Simulation summary

NiPtSi [Pnma] was studied in DFT-r2SCAN, where its unit cell volume (Z = 4) equals 152.6 Å³ and its volume per atom equals 12.72 Å³. Within DFT-r2SCAN, VZn [P4/mmm] is found to have a unit cell volume (Z = 1) of 28.80 Å³. Within optPBE-vdW, In5NSb4 [I-4] is found to have a conventional cell volume (20 atoms) of 628.3 Å³. WMoSi [P-62m] was studied in DFT-r2SCAN, where its conventional cell volume equals 131.3 Å³, its number of atoms in the cell equals 9 and its volume per atom equals 14.59 Å³. Li2ZnGe [F-43m] was studied in HSE06+D3, where its cell volume V equals 210.7 Å³ and its number of atoms in the cell equals 16. Within EAM (force field), Cu8Al3 [C2/m] is found to have a volume of the conventional unit cell of 271.1 Å³ and a number of formula units Z of 2. Cu2HgSnS4 [I-42m] was studied in DFT-PBEsol, where its volume of the conventional unit cell equals 334.0 Å³ and its number of formula units Z equals 2. Re4S2SeTe5 [P3m1] was studied in DFT (LDA), where its volume of the conventional unit cell equals 252.3 Å³, its number of formula units Z equals 1 and its volume per atom equals 21.03 Å³. Y3CoNi3 [C2/m] was studied in DFT-r2SCAN, where its volume of the conventional unit cell (28 atoms) equals 531.4 Å³. Ba2Sr2Ti2Se5S3 [P1] was studied in r²SCAN+SOC, where its unit-cell volume equals 413.9 Å³ and its number of formula units Z equals 1. Ru9Pt [P-6m2] was studied in DFT-PBEsol, where its conventional cell volume (10 atoms) equals 135.0 Å³. Within CHGNet 0.3.0 (machine-learned potential), InAl3P4 [P3m1] is found to have a unit cell volume of 175.2 Å³, a number of formula units Z of 1 and a volume per atom of 21.90 Å³. Within r²SCAN+rVV10, K2PmDyS4 [P2/m] is found to have a cell volume (8 atoms) of 209.6 Å³. La2Y2O [P4/mmm] was studied in DFT-r2SCAN, where its conventional cell volume (Z = 1) equals 134.9 Å³. Within DFT-PBE, ZrSi3O8 [C2] is found to have a volume of the unit cell (Z = 2) of 401.7 Å³ and a volume per atom of 16.74 Å³. CuCN [R3m] was studied in HSE06+D3 (remark: doubtful: it relaxed to a cell whose proportions differ from the given one's by over 8%), where its unit cell volume (hexagonal axes) equals 166.6 Å³ and its number of formula units Z equals 3. Within DFT-r2SCAN, CuAu5 [C2/m] is found to have a cell volume V (Z = 2) of 199.9 Å³. Within r²SCAN+U+rVV10, MnGe2F6 [C2/c] is found to have a volume of the unit cell of 563.0 Å³, a number of formula units Z of 4 and a volume per atom of 15.64 Å³. Within DFT-r2SCAN, Y6FeBi2 [P-62m] is found to have a conventional cell volume of 256.2 Å³ and a number of atoms in the cell of 9. Within PET-OMAD-S (machine-learned potential), Ag2Ta2Se5S [Cm] is found to have a unit-cell volume of 402.4 Å³ and a number of formula units Z of 2. CaAgAs [P-62m] was studied in N12-SX, where its volume of the conventional unit cell equals 189.5 Å³, its number of atoms in the cell equals 9 and its volume per atom equals 21.05 Å³. Within DFT-PBEsol, Sc4RhInGa2 [R-3m] is found to have a unit cell volume (hexagonal axes, Z = 3) of 446.2 Å³ and a volume per atom of 18.59 Å³. Within r²SCAN+rVV10, Li3AuSn [R3m] is found to have a volume of the unit cell (hexagonal axes) of 244.8 Å³ and a number of formula units Z of 3. Within DFT (LDA), Al2CS [I-42d] is found to have a cell volume V (Z = 4) of 239.6 Å³.